Calculated properties

DFT (r2SCAN) predicts that Ca2Ir2Ga3Sn (Cm, #8) has a L* (CIELAB colour) of 77, a CIE a* of 5, a CIELAB yellow-blue coordinate b* of 8 and a colour coordinate C* (CIELAB) of 10.

DFT (r2SCAN) predicts that Y6IrSe3S2 (C2/m, #12) has a L* (CIELAB colour) of 59, a CIE a* of 6, a CIELAB yellow-blue coordinate b* of 7 and a colour coordinate C* (CIELAB) of 9.